{"formula": "BaMn2Sb2", "sg": "I4/mmm", "xc": "PBE", "remark": "not the ground state", "total spin moment per formula unit [μB]": 7.11}
{"formula": "YCu3Au2", "sg": "R3m", "xc": "r2SCAN", "net moment [μB/formula unit]": 0.00}
{"formula": "Th2SI2", "sg": "R-3m", "xc": "optB88-vdW", "magnetic moment [μB per formula unit]": 0.00}
{"formula": "B6P", "sg": "Cmce", "xc": "r2SCAN+rVV10", "magnetic moment [μB per formula unit]": 0.00}
{"formula": "Mo2Te3Se", "sg": "P3m1", "xc": "r2SCAN+rVV10", "magnetic moment [μB/formula unit]": 0.00}
{"formula": "Sr2MgF6", "sg": "I4/mmm", "xc": "HSE06", "net magnetic moment [μB per formula unit]": 0.00}
{"formula": "Ba2PdO3", "sg": "Immm", "xc": "rev-vdW-DF2", "magnetic moment [μB per formula unit]": 0.00}
{"formula": "CuZrIO6", "sg": "P312", "xc": "HSE06+D3", "M_tot per f.u. [μB]": 0.00}
{"formula": "MnN", "sg": "P4/mmm", "xc": "r2SCAN", "remark": "the magnetic order is undecided", "total magnetization [μB per formula unit]": 0.4}
{"formula": "PaCo2Si2", "sg": "I4/mmm", "xc": "r2SCAN", "total magnetic moment [μB/formula unit]": 0.4}
{"formula": "La2MnIrN4", "sg": "I4_1/acd", "xc": "r2SCAN", "net magnetic moment [μB per formula unit]": 0.00}
{"formula": "ZnP4", "sg": "P2_1/c", "xc": "LAK", "magnetic moment per formula unit [μB]": 0.00}
{"formula": "Ta3Mn2Fe", "sg": "P4/mmm", "xc": "PBEsol", "total spin moment [μB/formula unit]": 0.62}
{"formula": "Sr2AlSbO6", "sg": "Fm-3m", "xc": "r2SCAN", "total spin moment [μB per formula unit]": 0.00}
{"formula": "Ag15InSn7TcSe8S16", "sg": "P1", "xc": "r2SCAN+rVV10", "net moment per formula unit [μB]": 0.00}
{"formula": "As2Te3", "sg": "P1", "xc": "rev-vdW-DF2", "magnetic moment per formula unit [μB]": 0.00}